First-principles data

We ran DFT (r2SCAN) on GaZnIr2Co2Ti2 [P-4m2] and found that its mean atomic volume is 13.4 A^3/atom. We ran r2SCAN+rVV10 on scandium triiodide (ScI3) [R-3] and found that its magnetic moment per atom is 0.00 μ_B/atom. We ran r2SCAN+rVV10 with HSE06 band edges on a La dopant on a Ba site (LaBa) in NaCl-type barium telluride (in the growth limit that most favours this defect) and found that its formation energy in the +1 charge state with the Fermi level at the valence band maximum is -1.88 eV and its formation energy in the 0 charge state with the Fermi level at the valence band maximum is 0.38 eV. We ran r2SCAN+U on Ti2SnTaO8 [Cmmm] and found that its per-atom electron population of the occupied Ta(5d) states is 2.2, its normalized first moment of the occupied Ta 5d projected density of states about the VBM is -6.59 eV, its per-atom electron population of the occupied O(2p) states is 5.0 and its normalized first moment of the occupied O 2p projected density of states about the VBM is -5.10 eV. We ran DFT (r2SCAN) on Ca2FeIr4Si3 [P-4m2] and found that its average atomic basin volume of calcium from Bader analysis is 12.4 Å³, its average atomic basin volume of iron from Bader analysis is 11.8 Å³, its average atomic basin volume of iridium from Bader analysis is 24.4 Å³ and its average atomic basin volume of silicon from Bader analysis is 11.2 Å³. When BiAgSr [I4_1md] (under an applied pressure of 2 GPa) is calculated with hybrid DFT (HSE06), the calculated band gap is 0.00 eV. We ran DFT (r2SCAN) on Al2AuAgO4 [P-6m2] and found that its distance between the nearest aluminum and oxygen atoms is 1.92 Å, its distance between the nearest silver and oxygen atoms is 2.11 Å and its distance between the nearest gold and oxygen atoms is 2.12 Å. We ran r2SCAN+U+rVV10 on MnSrKBr5 [C2/c] and found that its magnetic moment per atom is 0.62 μ_B/atom. When MgAs2O4 [P4_2/mbc] is calculated with DFT (r2SCAN), the calculated E_g (direct) is 3.36 eV. When Al7GaN4Sb4 [R3m] is calculated with PET-OMAD-S (machine-learned potential) (remark: without LO-TO splitting), the top zone-centre optical mode is 737 cm-1. We ran r2SCAN+D3(BJ)-ATM on AgNCO [R-3] and found that its enthalpy of formation is 0.34 eV atom⁻¹. We ran DFT (r2SCAN) on Zr6ON [R-3] and found that its room-temperature resistivity is 63.0 uOhm cm. We ran r2SCAN+rVV10 on TaO2(100) on ZnSnSb2(110) and found that its minimum atom–atom distance between film and substrate is 2.19 Å and its interfacial dipole energy is 0.00 eV. We ran r2SCAN with HSE06 band edges on a PdGe/CdZnTe2(110) Schottky contact (remark: this method failed a lab check: a barrier's change between two contacts on one III–V crystal; this method failed a lab check: a barrier's change between two nitrides or other such compounds on Si or Ge) and found that its Schottky barrier to the conduction band is 0.594 eV and its Schottky barrier to the valence band is 0.882 eV. We ran GAM on GaAlTeS [P3m1] and found that its electron band mass is 0.25 m₀. When AlCuZr2 [I4/mmm] is calculated with PET-MAD-S 1.6 (machine-learned potential), the lowest optical phonon frequency at Γ (imaginary shown as negative) is 99.34 cm-1. When Zn2BiBa3KGe3O14 [P2_1] is calculated with DFT (r2SCAN), the ρ_calc is 5.07 g/cm^3 and the formation energy ΔE_cp relative to the most competing phases is 51 meV per atom. We ran hybrid DFT (HSE06) on CdInAlS4 [I-4] and found that its calculated E_g (direct) is 3.19 eV. When Ti3S4 [C2/m] is calculated with hybrid DFT (HSE06), the calculated band gap in one spin channel is 0.77 eV. When Sn2Pb2TeSSe2 [Cm] ((2+2) SL) is calculated with hybrid DFT (HSE06), the calculated band gap is 0.78 eV. When ilmenite-type zinc metastannate [R-3] is calculated with DFT (LDA) (remark: without LO-TO splitting), the top zone-centre optical mode is 625 cm-1. When Cr2ScCaO8 [I-4m2] is calculated with r2SCAN+U, the Ca 3d contribution to N(E_F) in states per eV per Ca atom is 0.012, the Sc 3d contribution to N(E_F) in states per eV per Sc atom is 0.058, the Cr 3d contribution to N(E_F) in states per eV per Cr atom is 0.41 and the O 2p contribution to N(E_F) in states per eV per O atom is 0.096. We ran DFT (r2SCAN) on a dilute Si impurity in PdTa [P4/nmm] (remark: it replaces Ta; with a chemical potential of -0.13 eV for the replaced atom) and found that its enthalpy of dissolution of the solute from its elemental form is -0.28 eV. We ran r2SCAN+rVV10 on amorphous tin gallium oxide (Ga/(Sn+Ga) = 0.31) (remark: a learned potential made the glass) and found that its volumetric mass density is 6.247 g/cm^3, its modulus of elasticity in tension is 131.549 GPa, its mean coordination of the cations is 5.558, its average distance between bonded atoms is 2.024 Å and its ΔE_f is -1.806 eV atom⁻¹. We ran optB86b-vdW on Zn3CdMg2Te6 [P3m1] and found that its mean atomic volume is 31.4 A^3/atom. We ran DFT (PBEsol) on the (01-15) surface of Zr2Nb4Mn7 [R-3m] (no spin) and found that its surface energy is 3.00 J m⁻². We ran DFT (LDA) on orthorhombic lanthanum tantalate and found that its enthalpy of formation is -3.63 eV atom⁻¹. When InZn2AgTe4 [I-42m] is calculated with r2SCAN+rVV10 shifted to the HSE06 gap, the ordinary refractive index at 589 nm is 3.29 and the refractive index along the c axis at 589 nm is 3.32. When InZnPt2 [P4/mmm] is calculated with DFT (r2SCAN), the intraband plasma frequency is 6.49 eV, the r.m.s. Fermi speed is 9.26 ×10⁵ m/s, the figure of merit ρ_0λ is 12.3 ×10⁻¹⁶ Ω m², the minimum plasma energy ħω_p is 5.84 eV, the ω_p,max is 7.62 eV and the ρλ product along the best axis is 10.2 ×10⁻¹⁶ Ω m². When a Cr6Ta7(10-11) slab [R-3m] (d_slab = 12.6 Å) is calculated with DFT (PBEsol), the density of states N(E) averaged over approximately E_F ± 0.2 eV is 1.067 states/eV per atom. We ran r2SCAN+U+rVV10 on dichromium pentoxide (Cr2O5) [P-1] and found that its energy above the convex hull is 169 meV per atom and its ρ_calc is 3.34 g/cm^3. We ran HSE06+SOC on hole carriers in GaRh2Ta2Sb [I-42d] and found that its maximum PF/τ at 300 K is 12 ×10¹⁰ W/(m K² s), its maximum PF/τ at 600 K is 32 ×10¹⁰ W/(m K² s) and its maximum PF/τ at 900 K is 45 ×10¹⁰ W/(m K² s).